| crystal | space group | theory | result |
|---|---|---|---|
| hexagonal ordered Hf₂In₀.₅Al₀.₅N | No. 187 | r2SCAN | field gradient Vzz (In) -21.6 ×10²¹ V/m²; field gradient's asymmetry (In) 0.00; quadrupole coupling size (In) 403 MHz; highest NQR line (In) 67.2 MHz; field gradient Vzz (Al) -4.54 ×10²¹ V/m²; field gradient's asymmetry (Al) 0.00 |
| hexagonal NaBa₃Ru₂O₉ | No. 194 | r2SCAN | field gradient Vzz (Na) 0.00 ×10²¹ V/m²; field gradient Vzz (Ru) -5.36 ×10²¹ V/m²; field gradient's asymmetry (Ru) 0.00; quadrupole coupling size (Ru) 59.7 MHz; highest NQR line (Ru) 17.9 MHz |